First-principles data

Crystal	Symmetry	Functional	Result
CuMg24Cd7O31F	#8	r²SCANh	unit cell volume (Z = 2) 1628 Å³
magnesium antimonate (MgSb2O6)	#162	DFT-r2SCAN	unit-cell volume (Z = 1) 105.1 Å³
Rb6BiAsS8	#215	DFT-r2SCAN	unit-cell volume (16 atoms) 520.8 Å³; volume per atom 32.55 Å³
B1 niobium(IV) carbide	-	LAK	volume of the unit cell (8 atoms) 91.89 Å³; volume per atom 11.49 Å³
Cd3Hg5S4Se4	#156	MACE-MPA-0 (machine-learned potential)	unit cell volume 460.1 Å³; number of formula units Z 1; volume per atom 28.76 Å³
In3AlP3As	Amm2	DFT-HSE06	unit-cell volume 399.0 Å³; number of atoms in the cell 16
ScInS3	Cmc21	r²SCAN+D3(BJ)	cell volume V (20 atoms) 464.7 Å³
Sc2InN3	#164	CHGNet 0.3.0 (machine-learned potential)	cell volume 72.03 Å³; number of formula units Z 1
zirconium oxide (ZrO2)	#137	revPBE+D3	cell volume V 67.68 Å³; number of formula units Z 2
Al4NPSb2	#160	PET-MAD-S 1.6 (machine-learned potential)	unit cell volume (hexagonal axes, Z = 3) 525.5 Å³
Al7P2As2Sb3	#160	DFT-PBEsol	cell volume V (hexagonal axes, Z = 3) 1041 Å³
scheelite yttrium orthoniobate	-	MACE-MPA-0 (machine-learned potential)	unit cell volume (Z = 4) 311.2 Å³
TiVC2	R-3m	GFN1-xTB (tight binding)	volume of the conventional unit cell (hexagonal axes, 12 atoms) 109.0 Å³
dimolybdenum nitride (Mo2N)	#59	r²SCAN+SOC	unit-cell volume (6 atoms) 71.73 Å³; volume per atom 11.95 Å³
TiMo2ReS8	#156	PBE+D3(BJ)	conventional cell volume (12 atoms) 209.0 Å³
titania (TiO2)	#102	DFT-PBE	unit-cell volume (Z = 2) 64.21 Å³; volume per atom 10.70 Å³
magnesium orthostannate (Mg2SnO4)	#55	DFT-r2SCAN	unit cell volume 155.3 Å³; number of formula units Z 2
AuCuGe2	#164	DFT-PBE	volume of the unit cell (4 atoms) 71.75 Å³
Li2Tl2GeTe4	#42	HSEsol	unit cell volume 1018 Å³; number of atoms in the cell 36
NaIn2GaI4	#10	DFT-r2SCAN	volume of the unit cell (Z = 1) 308.5 Å³
GaSbTe	#62	rev-vdW-DF2	volume of the unit cell 371.2 Å³; number of formula units Z 4
FeAs4	#12	SevenNet-l3i5 (machine-learned potential)	unit cell volume (10 atoms) 186.2 Å³; volume per atom 18.62 Å³
CoFe2Ni	#25	MACE-MPA-0 (machine-learned potential)	unit-cell volume (Z = 1) 46.17 Å³
indium(II) sulfide (InS)	#61	r²SCAN+rVV10	conventional cell volume 387.0 Å³; number of formula units Z 8